DFT results

Pt2Ti2GeSi [R3m] ((0001) plane strained biaxially by -3%, remaining dimensions unchanged) was studied in DFT-r2SCAN, where its E_strain equals 42.58 meV per atom and its mean in-plane stress (negative in compression) equals -14.17 GPa.

Within CHGNet 0.3.0 (machine-learned potential), AlCr2ScO6 [R3] (+0.8% uniaxial strain parallel to [0001]) is found to have an E_strain of 0.290 meV per atom and an applied uniaxial stress (σ > 0 for tension) of 1.216 GPa.

Within DFT-r2SCAN, half-Heusler PtHfGe (+3.6% [001] uniaxial strain, lateral dimensions fixed) is found to have an E_strain of 16.55 meV per atom and an applied uniaxial stress (σ > 0 for tension) of 7.373 GPa.

tetragonal scheelite VBiO4 [I4_1/a] (biaxial ε∥ = +3%, (110) plane) was studied in r2SCAN+rVV10, where its E_strain equals 13.54 meV per atom and its mean in-plane stress (negative in compression) equals 4.917 GPa.

Ga4As3Bi [P-43m] (+3% [001]/[110] shear strain) was studied in GFN1-xTB (tight binding), where its E_strain equals 1.950 meV per atom and its shearing stress (τ) equals 0.794 GPa.

Within PET-OMAD-S (machine-learned potential), thortveitite-type In2Ge2O7 [C2/m] (+0.5% biaxial strain in the (001) plane) is found to have an E_strain of 0.354 meV per atom and a mean in-plane stress (negative in compression) of 0.880 GPa.

cristobalite-type AlPO4 [I-4] (+0.75% uniaxial strain along [100]) was studied in DFT-PBEsol, where its E_strain equals -0.058 meV per atom and its applied uniaxial stress (σ > 0 for tension) equals 0.337 GPa.

BiPbRb [P6_3mc] (biaxial ε∥ = +1%, (11-20) plane) was studied in N12, where its E_strain equals 0.641 meV per atom and its mean in-plane stress (negative in compression) equals 0.269 GPa.

CoNb2 [P-3m1] ((0001) plane strained biaxially by -3%, remaining dimensions unchanged) was studied in DFT-PBEsol, where its E_strain equals 42.11 meV per atom and its mean in-plane stress (negative in compression) equals -15.18 GPa.

Within PET-MAD-S 1.6 (machine-learned potential), Sn2AgTe3 [Immm] (+3% [010] uniaxial strain, lateral dimensions fixed) is found to have an E_strain of 6.637 meV per atom and an applied uniaxial stress (σ > 0 for tension) of 2.223 GPa.

Within DFT-r2SCAN, RbMgCuTe2 [I-4m2] (+2% uniaxial strain along [110]) is found to have an E_strain of 0.905 meV per atom and an applied uniaxial stress (σ > 0 for tension) of 0.500 GPa.

IrCsTe2 [R-3m] (+2.25% [0001] uniaxial strain, lateral dimensions fixed) was studied in DFT-r2SCAN, where its E_strain equals 2.867 meV per atom and its applied uniaxial stress (σ > 0 for tension) equals 1.290 GPa.